Simulation summary

1. PdLa₂Sb₂ [P6₃mc]: r2SCAN+rVV10 electrons per atom (filled shells, Sb 5s) 1.5, band centre from the Fermi level (filled shells, Sb 5s) -9.25 eV, electrons per atom (filled shells, Sb 5p) 3.7, band centre from the Fermi level (filled shells, Sb 5p) -2.33 eV
2. Ga₂Mg₂S₅, two-dimensional crystal, bilayer, 0° twist, S atop S: HISS theoretical band gap 3.0 eV
3. Na₈Sb₂Po [Immm]: r2SCAN shifted to the HSE06 gap+SOC refractive index at long wavelengths 2.76, electronic permittivity 7.63, refractive index at 589 nm 3.22, birefringence at long wavelengths 0.104, birefringence at 589 nm 0.094, onset of direct absorption at 1 per μm 0.90 eV
4. C₂₆H₂₆S₂ [P1̄]: r2SCAN+rVV10 energy above hull 93 meV/atom, cohesive energy 5.01 eV/atom, density 1.37 g/cm³
5. Cd3Zn3(BO3)4 [R3]: r2SCAN meta-GGA field gradient Vzz (Cd) 9.61 ×10²¹ V/m², field gradient's asymmetry (Cd) 0.47, field gradient Vzz (Zn) 5.94 ×10²¹ V/m², field gradient's asymmetry (Zn) 0.38, quadrupole coupling size (Zn) 17.5 MHz, highest NQR line (Zn) 5.12 MHz
6. CaCu2Zn10 [Fmmm]: r2SCAN meta-GGA absorption of a small sphere in water (400 to 700 nm) 12 μm²/μm³, absorption of a small sphere in water (700 to 1350 nm) 2.8 μm²/μm³
7. CuSrAs [P6₃/mmc], Sr self-interstitial (Srᵢ), at the allowed chemical potentials that minimize its formation energy: r2SCAN with HSE06 band edges (remark: further charges may be stable) formation energy with Fermi level in mid gap 5.65 eV
8. CoKAsO₄ [R3̄]: r2SCAN+U bulk modulus 67 GPa
9. Yb₃H₈ [P3̄1m]: r2SCAN meta-GGA sizes of spin moments (with spin-orbit coupling, Yb) 0.49 μB, net spin moment (with spin-orbit coupling) 0.18 μB per formula unit
10. Mn4RhPd3 [Pmmm]: r2SCAN meta-GGA shear modulus 71.1 GPa, Young's modulus 184 GPa, Poisson ratio 0.29, density 9.17 g/cm³, hydrostatic bulk modulus 145 GPa, universal anisotropy index 1.3
11. HfRh4Zn2Si [P4/mmm]: HSE06 hybrid DFT density of states within about 0.2 eV of the Fermi level 0.157 states/eV per atom, shear modulus (Hill average) 84.99 GPa, Young's modulus (Hill average) 225.3 GPa, elastic constant C11 324.9 GPa, elastic constant C12 135.8 GPa, elastic constant C13 184.7 GPa
12. NdPt2Ge2 [P4/nmm]: r2SCAN meta-GGA unscreened plasma energy of free electrons 4.70 eV, least unscreened plasma energy over polarisations 2.82 eV, lowest plasmon 16.18 eV, plasmonic quality −ε1/ε2 at 633 nm 0.37, sunlight absorbed by an opaque piece 42 %, daylight through a 10 nm film 42 %
13. NiMgSi [Pnma]: r2SCAN meta-GGA absorption of a small sphere in water (400 to 700 nm) 21 μm²/μm³, absorption of a small sphere in water (700 to 1350 nm) 4.6 μm²/μm³
14. BeHg₂Te₃ [Cmc2₁]: HSE06+SOC undoped Seebeck coefficient (a, 600 K) -400 μV/K, undoped Seebeck coefficient (a, 900 K) -310 μV/K, undoped Seebeck coefficient (b, 600 K) -516 μV/K, undoped Seebeck coefficient (b, 900 K) -369 μV/K, undoped Seebeck coefficient (c, 600 K) -643 μV/K, undoped Seebeck coefficient (c, 900 K) -380 μV/K
15. ZrHf₆Sc [Amm2]: r2SCAN meta-GGA colour CIELAB (L*) 80, colour CIELAB (a*) -5, colour CIELAB (b*) 0.00, colour CIELAB (C*) 5
16. NpFeBr₆ [P3̄1m]: r2SCAN+U+rVV10 field gradient Vzz (Fe) -18.7 ×10²¹ V/m², field gradient's asymmetry (Fe) 0.00, field gradient Vzz (Br) -15.4 ×10²¹ V/m², field gradient's asymmetry (Br) 0.61, quadrupole coupling size (Br) 115 MHz, highest NQR line (Br) 61.0 MHz
17. Mg₂Sr₃BaAs₄ [Cm]: r2SCAN meta-GGA volume 30 Å³ per atom
18. Ag2CuPuO6 [C2/m]: r2SCAN meta-GGA states at Fermi level with spin-orbit coupling 0.24 per eV per atom
19. MgTiSiO5 [Cc], at 600 K: r2SCAN meta-GGA median free path (heat carriers) 5.3 nm, median speed (heat carriers) 3.8 km/s, median lifetime (heat carriers) 1.2 ps
20. cubic argentous oxide [Pn3̄m], negative charge carriers (e⁻): r2SCAN+SOC (remark: The undoped crystal's own electrons and holes change the coefficient by 10 μV/K or more up to 10¹⁹ per cm³ at 300 K, up to 10¹⁹ at 600 K and up to 10²⁰ at 900 K, and the second set's often at heavier doping and lower temperature too. Those values hang on the gap, and on giving electrons and holes the same relaxation time. r2SCAN usually makes a gap too narrow. HSE06 gives these bands a gap of 0.99 eV) Seebeck coefficient at 300 K (doping 1e+18 per cm³) -146 μV/K, Seebeck coefficient at 300 K (doping 1e+19 per cm³) -210 μV/K, Seebeck coefficient at 300 K (doping 1e+20 per cm³) -72 μV/K
21. Ga₂ZnCuIr₂Zr₃ [Amm2]: r2SCAN meta-GGA mean Bader basin volume (Zr) 13.4 Å³, mean Bader basin volume (Ir) 23.6 Å³, mean Bader basin volume (Cu) 15.7 Å³, mean Bader basin volume (Zn) 15.2 Å³, mean Bader basin volume (Ga) 16.4 Å³
22. C₂₀H₁₆N₄O₁₆Yb₂ [P1̄]: r2SCAN+rVV10 shifted to the HSE06 gap refractive index at 589 nm (at 28° from b) 1.53, refractive index at 589 nm (at 25° from a) 1.75, refractive index at 589 nm (at 32° from c) 1.88
23. Al₇GaP₂As₆ [Pm]: DFT (PBEsol) (remark: doubtful) mean electron effective mass 0.32 electron masses
24. SrCu2O4 [I41/a]: r2SCAN meta-GGA energy above hull 0.0 meV/atom, cohesive energy 4.46 eV/atom, density 5.52 g/cm³
25. CaP₂N₄ [Cc]: r2SCAN meta-GGA electronic permittivity 4.17, ionic permittivity 7.03, refractive index 2.04, birefringence 0.035, reflectance below the gap 0.117, electronic polarisability 10.0 Å³ per formula unit
26. Bi₂Sr₂O₅ [P2₁/m], Pb substitutional on Bi (Pb_Bi), 2e site (0.62, 0.25, 0.04): r2SCAN with HSE06 band edges (remark: further charges may be stable) transition level above valence band (0/-1) 1.41 eV, transition level below conduction band (0/-1) 1.80 eV
27. Li2CN2 [I4/mmm], interstitial Li, in the growth that favours it most: r2SCAN with HSE06 band edges (remark: further charges may be stable) formation energy with Fermi level in mid gap 0.14 eV
28. α-Ta₃P: r2SCAN meta-GGA shear modulus 96.6 GPa, Young's modulus 254 GPa, Poisson ratio 0.32, density 14.7 g/cm³, hydrostatic bulk modulus 230 GPa, universal anisotropy index 0.52 [experiment: density 14.746 g/cm³ (X-ray)]
29. AlIn₂Sc₂N₅ [R3̄m], R3̄m configuration, 25% heteroatomic pairs: r2SCAN meta-GGA hole mass (harmonic mean over directions) 0.755 m_e, energy relative to the R-3m order with 0% unlike pairs 11.02 meV/atom
30. Cs₃Ge₉N₂H₆ [P2₁/c]: r2SCAN meta-GGA electrons per atom (filled shells, Cs 5p) 6.0, band centre from the valence band top (filled shells, Cs 5p) -9.21 eV, electrons per atom (filled shells, Ge 4s) 1.6, band centre from the valence band top (filled shells, Ge 4s) -7.07 eV, electrons per atom (filled shells, Ge 4p) 2.6, band centre from the valence band top (filled shells, Ge 4p) -2.25 eV
31. GaTl₂LiF₆ [Fm3̄m]: r2SCAN meta-GGA nearest neighbours (Ga–F) 1.92 Å, nearest neighbours (Li–F) 2.19 Å, nearest neighbours (Tl–F) 2.90 Å
32. Sr₃Ba₃S₂Te₂Se₂ [P2/m]: SevenNet-0 (machine-learned potential) formation energy -2.0 eV per atom